Task: estimate the r²SCAN+SOC result for TiCrFeAl intermetallic (F-43m).
Answer: m_L(Ti) with spins along the a direction -0.005 μB and m_L(Cr) with spins along the a direction -0.007 μB

Task: estimate the r2SCAN result for V6IrGa intermetallic (Amm2).
Answer: principal EFG component V_zz at the Ga site -1.63 ×10²¹ V/m², EFG asymmetry parameter η at the Ga site 0.82, Ga quadrupolar coupling constant C_Q (absolute value) 6.75 MHz and frequency of the uppermost Ga NQR line 3.74 MHz

Q: What does r²SCAN+rVV10 give for C9H12N2O4 (Cc)?
A: The density-of-states mass of conduction electrons is 8.7 m_e, the N_C (300 K) is 6.5e+20 per cm³, the energy separation to the next conduction band is 0.00 eV, the effective mass of holes is 13 m_e, the hole DOS effective mass is 10 m_e and the effective valence band density of states (300 K) is 8.1e+20 per cm³.

Task: estimate the r²SCAN+U result for rubidium copper iron chloride (Rb3Cu2FeCl9) (P-3m1).
Answer: Cu–Cl nearest-neighbor distance 2.38 angstrom, Fe–Cl nearest-neighbor distance 2.42 angstrom and Rb–Cl nearest-neighbor distance 3.46 angstrom

Task: estimate the r2SCAN result for the (130) surface plane of strontium palladium phosphide (Sr3Pd2P3) (Cmcm).
Answer: surface energy 0.78 J/m2

Task: estimate the r²SCAN+rVV10 result for defect chalcopyrite zinc gallium telluride (I-4) (at 300 K).
Answer: size of cubic forces relative to harmonic forces in per cent for classical thermal motion 19, four-phonon percentage of the total scattering rate of heat-carrying phonons 8 and coherence contribution to lattice thermal conductivity in percent 1

Task: estimate the r2SCAN result for sodium silver neptunium sulfide (Na3AgNp3S8) (R-3m).
Answer: E_hull 69 meV per atom, atomization energy per atom 4.41 eV atom⁻¹, mass per unit volume 5.30 g/cm^3 and formation enthalpy with spin-orbit coupling -1.550 eV atom⁻¹

Experimentally, unstrained KAlSiO4 (amorphous) has a refractive index of 1.508 (at 589 nm).
Q: What does PBEsol give for KAlSiO4 (I-4) (+3.6% biaxial strain in the (110) plane)?
A: The lowest optical-branch frequency at the BZ center (negative for an imaginary mode) is 64.07 cm^-1, the average ε_∞ is 2.350 and the n_∞ (orientational average) is 1.533.

Task: estimate the r2SCAN result for Cr2NiB2 (Immm) (at 600 K).
Answer: size of cubic forces relative to harmonic forces in per cent for classical thermal motion 19, four-phonon percentage of the total scattering rate of heat-carrying phonons 6 and coherence contribution to lattice thermal conductivity in percent 1

Task: estimate the r2SCAN result for scandium iron boride (Sc3FeB7) (Cmcm).
Answer: J_s 0.041 T and spin polarisation P(E_F) 13 %

Q: What does r²SCAN with hybrid band edges give for amorphous Ba2In2O5 on 4H-SiC (remark: a learned potential made the glass)?
A: The valence-band offset ΔE_v (barrier for holes from the semiconductor into the insulator) is 1.865 eV.

Q: What does HSE06 give for C on O's site next to Sc on Zr's site in monoclinic ZrO2 (P21/c) (remark: C_O–Sc_Zr(+3) has rearranged away from the named sites)?
A: The metastable (+4/+3) charge transition level above the VBM is 1.75 eV, the metastable (+4/+3) charge transition level below the CBM is 3.46 eV, the metastable (+3/+2) charge transition level above the VBM is 3.28 eV and the metastable (+3/+2) charge transition level below the CBM is 1.93 eV.

Task: estimate the r²SCAN+rVV10 result for monoclinic silicon arsenide (C2/m) (at 300 K).
Answer: size of cubic forces relative to harmonic forces in per cent for classical thermal motion 14, four-phonon percentage of the total scattering rate of heat-carrying phonons 7 and coherence contribution to lattice thermal conductivity in percent 0.00

Q: What does r2SCAN give for CaAu6 intermetallic (C2/c)?
A: The worst-axis resistivity scaling figure of merit ρ_0 × λ is 19.9 ×10⁻¹⁶ Ω m².

Q: What does r2SCAN give for gallium hafnium nitride (Ga2Hf5N3) (R-3m)?
A: The bulk modulus K is 186 GPa.

Q: What does r²SCAN+rVV10 give for C15H15N3O5S (P-1)?
A: The E_hull is 191 meV per atom, the atomization energy per atom is 4.99 eV atom⁻¹ and the mass per unit volume is 1.59 g/cm^3.

Task: estimate the r²SCAN+rVV10 result for ordered Ga0.5Al0.5Te (Cm).
Answer: shear modulus G 14 GPa and E-modulus 34 GPa

Task: estimate the r2SCAN result for AgMgIrF6 (P-31c).
Answer: F c-axis RMS displacement at 298 K 0.151 angstrom and root-mean-square displacement of fluorine perpendicular to the c axis at 298 K 0.127 angstrom

Task: estimate the r2SCAN result for Ba6PdPtAu intermetallic (P-31c).
Answer: partial DOS of Ba 5d states at E_F per eV and Ba atom 0.56, partial DOS of Pd 4d states at E_F per eV and Pd atom 0.040, partial DOS of Pt 5d states at E_F per eV and Pt atom 0.047 and partial DOS of Au 5d states at E_F per eV and Au atom 0.015

Q: What does r²SCAN shifted to the HSE06 gap give for potassium manganese neptunium oxide (KMnNpO6) (P312)?
A: The static index of refraction (electronic only) is 2.08, the optical permittivity ε_opt is 4.34, the refractive index at 589 nm is 2.17, the optical anisotropy Δn in the long-wavelength limit is 0.305, the 589 nm birefringence is 0.362 and the Abbe number (ν_d) is 15.

Task: estimate the r2SCAN result for Sr2ZnRhO6 (P21/c).
Answer: number of electrons in occupied 3d states per Zn atom 9.9, occupied Zn 3d band centre relative to the VBM -4.59 eV, number of electrons in occupied 4d states per Rh atom 6.5, occupied Rh 4d band centre relative to the VBM -4.73 eV, number of electrons in occupied 2p states per O atom 5.1 and occupied O 2p band centre relative to the VBM -2.16 eV

Task: estimate the PBEsol result for RhNiCu3Al5 intermetallic (P4mm) (remark: without LO-TO splitting).
Answer: highest-frequency Γ mode without LO–TO splitting 377 cm^-1

Q: What does r²SCAN+rVV10 give for amorphous La79Zr21 oxide (remark: a learned potential made the glass; this method failed its lab check; its conductivities tend to be low)?
A: The harmonic Allen-Feldman heat conductivity at 300 K is 0.740 W/m-K and the thermal diffusivity D at T = 300 K is 0.349 mm²/s.

Q: What does r²SCAN+U give for calcium chromium oxide (Ca2CrO4) (Pna21)?
A: The electron effective mass is 15.00 m_e.

Q: What does r²SCAN+U give for CoMo2Sb2O10 (C2/c)?
A: The formation energy per atom is -1.72 eV atom⁻¹.

Q: What does PET-MAD-S 1.6+D3(BJ) (machine-learned potential) give for a sheet of Re2SSe3 (P-1) (2 layers)?
A: The cleavage energy is 0.41 J/m2.

Q: What does r²SCAN+rVV10 with HSE06 band edges give for Ni on Ga's site in AgGaTeSe (Cc)?
A: The number of unpaired electrons per defect of charge 0 is 3 and the number of unpaired electrons per defect of charge -1 is 2.

Task: estimate the HSE06+SOC result for holes in InF (P4/nmm).
Answer: thermopower at 300 K for a doping level of 1e+18 cm⁻³ -8 μV/K, thermopower at 300 K for a doping level of 1e+19 cm⁻³ -8 μV/K, thermopower at 300 K for a doping level of 1e+20 cm⁻³ -8 μV/K and thermopower at 300 K for a doping level of 1e+21 cm⁻³ 0 μV/K

Task: estimate the r2SCAN result for Mg4PdPt intermetallic (C2/m).
Answer: density of states at the Fermi energy including spin-orbit interaction 0.33 per eV per atom

Q: What does r2SCAN give for BaPdCuGa intermetallic (R3m) (-1.5% biaxial strain in the (0001) plane)?
A: The lowest optical-branch frequency at the BZ center (negative for an imaginary mode) is 49.57 cm^-1.

Q: What does PET-OMat-S (machine-learned potential) give for zirconium iridium copper silicide (Zr2Ir3CuSi4) (P-4m2)?
A: The single-crystal elastic constant C44 is 58.02 GPa, the Poisson's ratio ν_H in the Hill approximation is 0.389, the longitudinal wave velocity of the polycrystalline aggregate is 4.977 km s⁻¹, the polycrystalline transverse sound velocity is 2.122 km s⁻¹ and the Debye characteristic temperature from elastic data is 284.7 K.

Task: estimate the mBEEF result for the (001) surface plane of CaCo4Sn6 intermetallic (I-42m) (9.3 Å film).
Answer: electron work function 4.79 eV